Simulation summary

formula	symmetry	method	E_hull [meV per atom]	cohesive energy [eV atom⁻¹]	N(E_F) [per eV per atom]	Sommerfeld parameter γ from the bare DOS at E_F [mJ/(mol K²)]	crystallographic density D_x [g/cc]
Ti3Ru4In	R-3m	r2SCAN	9	5.86	0.61	11.52	9.24